Computed values

Formula, Symmetry, System, Functional, Remark, Result
Al₅Pt₂La, No. 71, -, r2SCAN, -, E_above_hull 12 meV atom⁻¹; crystal binding energy relative to isolated atoms 5.13 eV/atom; D(EF) 0.26 per eV per atom; γ_band 4.96 mJ/(mol K²); theoretical density 7.38 g/cm^3; formation energy with SOC -0.966 eV/atom
CoGd₆Te₂, No. 189, under uniaxial strain of -2% in the [0001] direction, PBEsol+DMFT, -, Sommerfeld parameter γ 20.088 mJ/(mol K²)
MgCaSe₂, No. 166, -, r2SCAN, -, lowest zone-centre optic mode frequency (negative when imaginary) 116.6 1/cm; coefficient of linear expansion at 300 K averaged over the three principal axes 15.57 ppm/K; linear thermal expansion coefficient perpendicular to the c axis at 300 K 16.00 ppm/K; CTE ∥ c at 300 K 14.70 ppm/K; thermodynamic Grüneisen parameter γth at 300 K 1.625; Cp at 300 K 96.80 J/(mol K)
Ru₆FeW, No. 123, +2.25% [001]/[110] shear strain, PBEsol+DMFT, not the ground state, Sommerfeld parameter γ 38.792 mJ/(mol K²)
VBiSrO₅, No. 2, -, r2SCAN, -, heat capacity Cv at 50 K 37.6 J/(mol K); heat capacity Cv at 100 K 81.6 J/(mol K); heat capacity Cv at 200 K 131.2 J/(mol K); heat capacity Cv at 298 K 156.0 J/(mol K); heat capacity Cv at 600 K 184.8 J/(mol K); heat capacity Cv at 1000 K 193.6 J/(mol K)
AgBaC, No. 12, -, "PET-MAD, harmonic, on a structure that the potential relaxed and DFT didn't", -, "upper-to-lower edge frequency ratio of the lowest phonon band gap (machine-learning potential, 1 if no gap) 1; zero-point energy from a machine-learned potential 59.0 meV atom⁻¹; harmonic lattice entropy at 298 K from ML force field phonons 115.2 J/(mol K)"
CoSn with copper occupying 2 out of 12 cobalt sites, -, -, r2SCAN, -, ΔV/V on formation from the elements -11.51 %; formation enthalpy -0.0179 eV/atom; E(compound) − E(competing phases) 0.0008 eV/atom
NiPd₅, No. 123, -, PBEsol+DMFT, -, Sommerfeld parameter γ 49.668 mJ/(mol K²)
Ba3Se2S, P-3m1, -, r2SCAN+rVV10, -, heat capacity Cv at 50 K 73.8 J/(mol K); heat capacity Cv at 100 K 120.6 J/(mol K); heat capacity Cv at 200 K 141.0 J/(mol K); heat capacity Cv at 298 K 145.8 J/(mol K); heat capacity Cv at 600 K 148.8 J/(mol K); heat capacity Cv at 1000 K 149.4 J/(mol K)
Mn4Ni5, I4/m, -, PBEsol+DMFT, -, Sommerfeld parameter γ 91.44 mJ/(mol K²)
Ta2V3Sn, P63/mmc, -, r2SCAN, -, E_above_hull 57 meV atom⁻¹; crystal binding energy relative to isolated atoms 5.61 eV/atom; D(EF) 1.26 per eV per atom; γ_band 17.82 mJ/(mol K²); theoretical density 10.95 g/cm^3; formation energy with SOC -0.085 eV/atom
ZnCuTiZr, No. 28, -, r2SCAN, -, E_above_hull 55 meV atom⁻¹; crystal binding energy relative to isolated atoms 4.11 eV/atom; D(EF) 0.62 per eV per atom; γ_band 5.88 mJ/(mol K²); theoretical density 6.81 g/cm^3
Sb₂Si₃O₉, No. 176, -, r2SCAN+rVV10, -, phonon entropy Sph(50 K) 21 J/(mol K); phonon entropy Sph(100 K) 69 J/(mol K); phonon entropy Sph(200 K) 164 J/(mol K); phonon entropy Sph(298 K) 246 J/(mol K); phonon entropy Sph(600 K) 435 J/(mol K); phonon entropy Sph(1000 K) 599 J/(mol K)
In₄PtPdNa₂, No. 38, -, r2SCAN, -, E_above_hull 5 meV atom⁻¹; crystal binding energy relative to isolated atoms 3.16 eV/atom; D(EF) 0.37 per eV per atom; γ_band 6.96 mJ/(mol K²); theoretical density 7.62 g/cm^3; formation energy with SOC -0.458 eV/atom
GaAg₂BaS₄, No. 23, -, r2SCAN, -, E_above_hull 7 meV atom⁻¹; crystal binding energy relative to isolated atoms 3.78 eV/atom; D(EF) 0.43 per eV per atom; γ_band 8.08 mJ/(mol K²); theoretical density 4.97 g/cm^3
ZnCu₂Mg₆, No. 71, -, r2SCAN, -, E_above_hull 36 meV atom⁻¹; crystal binding energy relative to isolated atoms 2.23 eV/atom; D(EF) 0.34 per eV per atom; γ_band 7.11 mJ/(mol K²); theoretical density 3.36 g/cm^3